| formula | space group | case | method | frequency of the lowest Γ-point optical mode (negative values denote imaginary frequencies) [cm⁻¹] | average linear thermal expansion coefficient at 300 K [ppm/°C] | thermodynamic Grüneisen parameter γ_th at 300 K | C_p(300 K) [J/(mol K)] | entropy at 298.15 K [J/(mol K)] |
|---|---|---|---|---|---|---|---|---|
| VRuSi | F-43m | - | PET-OMAD-S (machine-learned potential) | 232.7 | 8.152 | 1.977 | 68.73 | 82.23 |
| ilmenite-type potassium metaantimonate (KSbO3) | - | - | PET-OMAD-S (machine-learned potential) | 128.5 | 14.72 | 1.319 | 100.25 | 109.85 |
| B20 AlPt | - | at 7.5 GPa | PET-OMAD-S (machine-learned potential) | 101.0 | 8.798 | 2.169 | 45.72 | 59.24 |
| CuMo3 | Pm-3m | - | DFT-PBEsol | 194.8 | 7.023 | 1.920 | 96.12 | 122.64 |